Computed values

MgPdAs [F-43m], spin-orbit: if heavy / anisotropic Eliashberg theory in r²SCAN / anisotropic Eliashberg Tc (r2SCAN, with any spin-orbit correction): 3.1 K
Al2B5 [C2/m, monoclinic], spin-orbit: if heavy / anisotropic Eliashberg theory in r²SCAN / anisotropic Eliashberg Tc (r2SCAN, with any spin-orbit correction): 1.3 K